Formula; Space group; Method; Remark; DOS at EF with SOC [per eV per atom]
Dy5 Sb3; P63/mcm; r2SCAN+rVV10; 4f levels left out; 0.68